When Ti2N [P-3m1] (cell parameters taken from Hf2N) is calculated with DFT (r2SCAN), the mean Fermi velocity is 2.262 10⁵ m/s.
When GaCuNi2 [P4/mmm] (strained +6.75% in shear between [110] and [001]) is calculated with r2SCAN+SOC (remark: doubtful), the mean Fermi velocity is 3.947 10⁵ m/s.
We ran DFT-PBEsol on Co2ZrCa [P4/mmm] (cell parameters taken from CaZrIr2) (remark: doubtful) and found that its mean Fermi velocity is 2.754 10⁵ m/s.
When PdNiAuIn [Pmmm] is calculated with vdW-DF-cx (remark: doubtful), the mean Fermi velocity is 4.332 10⁵ m/s.
We ran WC on NiMoTi2 [P4/mmm] (remark: doubtful) and found that its mean Fermi velocity is 2.843 10⁵ m/s.
We ran LDA (VWN) on NbN [Fm-3m] and found that its mean Fermi velocity is 8.736 10⁵ m/s.
When GaNb [Cmcm] (-1.5% equibiaxial strain in (010)) is calculated with hybrid DFT (HSE06), the mean Fermi velocity is 4.914 10⁵ m/s, the energy relative to the unstrained cell is 7.960 meV/atom and the mean in-plane stress, positive in tension is -5.178 GPa.
When AuAg [P4/nmm] is calculated with DFT-PBEsol (remark: doubtful), the mean Fermi velocity is 11.69 10⁵ m/s.